Computed values

At the PET-OMat-S (machine-learned potential) level, Ba<sub>4</sub>PI<sub>4</sub>Br (C2/m) (biaxial ε<sub>∥</sub> = -1.6%, (100) plane) shows a total energy per atom referenced to zero strain of 2.693 meV/atom and an average in-plane normal stress (+ tensile, − compressive) of -0.588 GPa. According to GGA-PBEsol, GaIn3As4 (P-3m1) (+4.5% shear strain between [1-100] and [0001]) has a lowest q = 0 optical phonon frequency ν<sub>opt</sub> (minus sign if imaginary) of 39.34 1/cm. According to r2SCAN+rVV10, the TiN(001)–CuZn(110) interface has a work of separation of 1.64 J m⁻², a work of adhesion (lesser of the work of separation and twice the metal surface energy) of 1.64 J m⁻², a contact angle of 88.9 ° and an equilibrium interfacial distance d<sub>0</sub> of 2.57 Å. According to SOGGA11, Fe<sub>3</sub>Sr<sub>2</sub>O<sub>5</sub> (Cmmm) (ferromagnetic) has a magnetic moment of 0.96 μB/atom.